DFT results

| compound | symmetry | method | result |
|---|---|---|---|
| Cd2Zn2SeSTe2 | P3m1 | PET-OMat-S (machine-learned potential) | conventional cell volume (8 atoms) 230.1 Å³; volume per atom 28.76 Å³ |
| tetragonal La12YSn3 | P4/mmm | r2SCAN | volume of the unit cell (Z = 1) 533.1 Å³ |